Computed values

Q: What does r2SCAN give for Bi2NdO4I (P4/mmm)?
A: The electron effective mass for density of states calculations is 0.27 m_e, the 300 K effective density of conduction-band states NC is 3.4e+18 per cm³, the energy of the next conduction band above the lowest one is 1.65 eV, the valence-band hole effective mass is 0.85 m_e, the hole density-of-states effective mass is 3.3 m_e and the effective DOS Nv (T = 300 K) is 1.5e+20 per cm³.

Q: What does r2SCAN give for W3NpK2O12 (R-3m)?
A: The electron effective mass for density of states calculations is 0.91 m_e, the 300 K effective density of conduction-band states NC is 2.2e+19 per cm³, the ΔE to next CB (same spin) is 0.02 eV, the valence-band hole effective mass is 4.1 m_e, the hole density-of-states effective mass is 4.1 m_e and the effective DOS Nv (T = 300 K) is 2e+20 per cm³.

Q: What does r²SCAN+rVV10 give for CuPSe4 (C2/c)?
A: The electron effective mass for density of states calculations is 3.1 m_e, the 300 K effective density of conduction-band states NC is 1.4e+20 per cm³, the energy of the next conduction band above the lowest one is 0.01 eV, the valence-band hole effective mass is 1.9 m_e, the hole density-of-states effective mass is 3.7 m_e and the effective DOS Nv (T = 300 K) is 1.8e+20 per cm³.

Q: What does r2SCAN give for GaTl2CsF6 (R-3m)?
A: The electron effective mass for density of states calculations is 1.3 m_e, the 300 K effective density of conduction-band states NC is 3.9e+19 per cm³, the energy of the next conduction band above the lowest one is 0.71 eV, the valence-band hole effective mass is 2.7 m_e, the hole density-of-states effective mass is 15 m_e and the effective DOS Nv (T = 300 K) is 1.4e+21 per cm³.

Q: What does r2SCAN give for NpErSrO6 (P-31c)?
A: The electron effective mass for density of states calculations is 34 m_e, the 300 K effective density of conduction-band states NC is 4.9e+21 per cm³, the energy of the next conduction band above the lowest one is 0.00 eV, the valence-band hole effective mass is 5.1 m_e, the hole density-of-states effective mass is 7.8 m_e and the effective DOS Nv (T = 300 K) is 5.4e+20 per cm³.

Q: What does r2SCAN give for RuZn3Tl2F12 (R-3m)?
A: The electron effective mass for density of states calculations is 13 m_e, the 300 K effective density of conduction-band states NC is 1.1e+21 per cm³, the ΔE to next CB (same spin) is 0.00 eV, the exchange splitting between the conduction band minima of the two spin channels is 1.82 eV, the hole density-of-states effective mass is 15 m_e and the effective DOS Nv (T = 300 K) is 1.5e+21 per cm³.

Task: estimate the r2SCAN result for Rb3Sc(BO3)2 (P-3m1).
Answer: electron effective mass for density of states calculations 0.63 m_e, 300 K effective density of conduction-band states NC 1.2e+19 per cm³, energy of the next conduction band above the lowest one 1.07 eV, valence-band hole effective mass 1.9 m_e, hole density-of-states effective mass 3.6 m_e and effective DOS Nv (T = 300 K) 1.7e+20 per cm³

Q: What does r²SCAN+U give for CaMoP2O8 (C2/m)?
A: The electron effective mass for density of states calculations is 15 m_e, the 300 K effective density of conduction-band states NC is 1.4e+21 per cm³, the ΔE to next CB (same spin) is 1.19 eV, the valence-band hole effective mass is 6.8 m_e, the hole density-of-states effective mass is 5.3 m_e and the effective DOS Nv (T = 300 K) is 3e+20 per cm³.

Q: What does r²SCAN+U give for LiFe3O4 (P-1)?
A: The electron effective mass for density of states calculations is 6.7 m_e, the 300 K effective density of conduction-band states NC is 4.4e+20 per cm³, the ΔE to next CB (same spin) is 0.10 eV, the valence-band hole effective mass is 4.3 m_e, the hole density-of-states effective mass is 11 m_e and the effective DOS Nv (T = 300 K) is 9.7e+20 per cm³.

Task: estimate the r2SCAN result for PtSm2BaO5 (P4/mbm).
Answer: electron effective mass for density of states calculations 1.4 m_e, 300 K effective density of conduction-band states NC 4e+19 per cm³, energy of the next conduction band above the lowest one 0.00 eV, valence-band hole effective mass 2.3 m_e, hole density-of-states effective mass 3.1 m_e and effective DOS Nv (T = 300 K) 1.4e+20 per cm³

Q: What does r²SCAN+rVV10 give for C17H21NO (P-1)?
A: The electron effective mass for density of states calculations is 3.2 m_e, the 300 K effective density of conduction-band states NC is 1.4e+20 per cm³, the energy of the next conduction band above the lowest one is 0.03 eV, the valence-band hole effective mass is 3.3 m_e, the hole density-of-states effective mass is 4.4 m_e and the effective DOS Nv (T = 300 K) is 2.3e+20 per cm³.

Task: estimate the r²SCAN+rVV10 result for C14H16N2O5S (P-1).
Answer: electron effective mass for density of states calculations 9.2 m_e, 300 K effective density of conduction-band states NC 7e+20 per cm³, energy of the next conduction band above the lowest one 0.07 eV, valence-band hole effective mass 2.0 m_e, hole density-of-states effective mass 4.9 m_e and effective DOS Nv (T = 300 K) 2.7e+20 per cm³

Task: estimate the r²SCAN+rVV10 result for BaAsS2 (C2).
Answer: electron effective mass for density of states calculations 0.81 m_e, 300 K effective density of conduction-band states NC 1.8e+19 per cm³, energy of the next conduction band above the lowest one 1.04 eV, valence-band hole effective mass 1.1 m_e, hole density-of-states effective mass 1.7 m_e and effective DOS Nv (T = 300 K) 5.7e+19 per cm³

Q: What does r²SCAN+rVV10 give for NaHg2TcO4 (I-4m2)?
A: The electron effective mass for density of states calculations is 17 m_e, the 300 K effective density of conduction-band states NC is 1.8e+21 per cm³, the energy of the next conduction band above the lowest one is 0.00 eV, the valence-band hole effective mass is 0.66 m_e, the hole density-of-states effective mass is 0.64 m_e and the effective DOS Nv (T = 300 K) is 1.3e+19 per cm³.

Q: What does r²SCAN+rVV10 give for disodium diselenide (P-62m)?
A: The electron effective mass for density of states calculations is 0.96 m_e, the 300 K effective density of conduction-band states NC is 2.3e+19 per cm³, the energy of the next conduction band above the lowest one is 0.11 eV, the valence-band hole effective mass is 1.1 m_e, the hole density-of-states effective mass is 2.0 m_e and the effective DOS Nv (T = 300 K) is 7.1e+19 per cm³.

Q: What does r²SCAN+U give for Fe4MnZnO8 (F-43m)?
A: The electron effective mass for density of states calculations is 1.5 m_e, the 300 K effective density of conduction-band states NC is 4.7e+19 per cm³, the ΔE to next CB (same spin) is 0.00 eV, the exchange splitting between the conduction band minima of the two spin channels is 1.92 eV, the valence-band hole effective mass is 1.6 m_e and the hole density-of-states effective mass is 2.7 m_e.

Task: estimate the r²SCAN+rVV10 result for HgCaSrP2 (Cmc2_1).
Answer: electron effective mass for density of states calculations 0.20 m_e, 300 K effective density of conduction-band states NC 2.2e+18 per cm³, energy of the next conduction band above the lowest one 0.38 eV, valence-band hole effective mass 0.32 m_e, hole density-of-states effective mass 0.39 m_e and effective DOS Nv (T = 300 K) 6.2e+18 per cm³

Task: estimate the r²SCAN+rVV10 result for C7H7Br (P21).
Answer: electron effective mass for density of states calculations 4.7 m_e, 300 K effective density of conduction-band states NC 2.6e+20 per cm³, energy of the next conduction band above the lowest one 0.00 eV, valence-band hole effective mass 1.4 m_e, hole density-of-states effective mass 3.9 m_e and effective DOS Nv (T = 300 K) 1.9e+20 per cm³

Task: estimate the r2SCAN result for Np3CeO8 (Cmmm).
Answer: electron effective mass for density of states calculations 9.9 m_e, 300 K effective density of conduction-band states NC 7.8e+20 per cm³, ΔE to next CB (same spin) 0.00 eV, exchange splitting between the conduction band minima of the two spin channels 0.22 eV, valence-band hole effective mass 5.4 m_e and hole density-of-states effective mass 4.0 m_e

Q: What does r²SCAN+rVV10 give for RbSb (P21/c)?
A: The electron effective mass for density of states calculations is 0.82 m_e, the 300 K effective density of conduction-band states NC is 1.9e+19 per cm³, the energy of the next conduction band above the lowest one is 0.31 eV, the valence-band hole effective mass is 1.4 m_e, the hole density-of-states effective mass is 3.0 m_e and the effective DOS Nv (T = 300 K) is 1.3e+20 per cm³.

Q: What does r2SCAN give for ReLi4O5 (P-1)?
A: The electron effective mass for density of states calculations is 2.7 m_e, the 300 K effective density of conduction-band states NC is 1.1e+20 per cm³, the ΔE to next CB (same spin) is 0.14 eV, the exchange splitting between the conduction band minima of the two spin channels is 0.34 eV, the valence-band hole effective mass is 13 m_e and the hole density-of-states effective mass is 8.9 m_e.

Task: estimate the r²SCAN+rVV10 result for Mg2SeBr2 (R-3m).
Answer: electron effective mass for density of states calculations 1.2 m_e, 300 K effective density of conduction-band states NC 3.4e+19 per cm³, energy of the next conduction band above the lowest one 1.58 eV, valence-band hole effective mass 1.2 m_e, hole density-of-states effective mass 3.7 m_e and effective DOS Nv (T = 300 K) 1.8e+20 per cm³

Q: What does r2SCAN give for SrAg2HfF8 (Pmmm)?
A: The electron effective mass for density of states calculations is 0.58 m_e, the 300 K effective density of conduction-band states NC is 1.1e+19 per cm³, the energy of the next conduction band above the lowest one is 1.49 eV, the valence-band hole effective mass is 17 m_e, the hole density-of-states effective mass is 16 m_e and the effective DOS Nv (T = 300 K) is 1.5e+21 per cm³.

Q: What does r²SCAN+rVV10 give for BiGa2P (I-42d)?
A: The electron effective mass for density of states calculations is 0.023 m_e, the 300 K effective density of conduction-band states NC is 9e+16 per cm³, the energy of the next conduction band above the lowest one is 0.74 eV, the valence-band hole effective mass is 0.24 m_e, the hole density-of-states effective mass is 0.34 m_e and the effective DOS Nv (T = 300 K) is 5e+18 per cm³.